Calculations on Ba4AgCuO6 (Cmcm) with r²SCAN yield a vibrational contribution to the entropy at 50 K of 38 J/(mol K), a vibrational contribution to the entropy at 100 K of 118 J/(mol K), a vibrational contribution to the entropy at 200 K of 253 J/(mol K), a vibrational contribution to the entropy at 298 K of 352 J/(mol K), a vibrational contribution to the entropy at 600 K of 546 J/(mol K) and a vibrational contribution to the entropy at 1000 K of 696 J/(mol K).